lead(II) sulfide (PbS) (No. 63) | r2SCANh | unit cell volume: 213.2 Å³ | number of atoms in the cell: 8
AgNiSbCl (No. 160) | SevenNet-0 (machine-learned potential) (remark: doubtful: it relaxed to a cell whose proportions differ from the given one's by over 8%) | unit cell volume (hexagonal axes): 245.4 Å³ | number of formula units Z: 3
Ti₃IrN (No. 221) | DFT (r2SCAN) | cell volume V: 67.25 Å³ | number of atoms in the cell: 5
Ti₄Mo (No. 12) | DFT-PBEsol | cell volume V: 161.6 Å³ | number of atoms in the cell: 10 | volume per atom: 16.16 Å³
Mg₂CdZnO₄ (No. 47) | r2SCAN+rVV10 | cell volume V: 83.43 Å³ | number of formula units Z: 1
ordered CdS₀.₆Se₀.₂Te₀.₂ (No. 160) | DFT (r2SCAN) | conventional cell volume (hexagonal axes, 30 atoms): 670.5 Å³
Mg₂Zn₅S₅Se₂ (No. 160) | DFT (r2SCAN) | conventional cell volume (hexagonal axes, Z = 3): 894.8 Å³ | volume per atom: 21.31 Å³
TiSi₅C₆ (No. 156) | DFT-PBEsol | unit cell volume (Z = 1): 129.2 Å³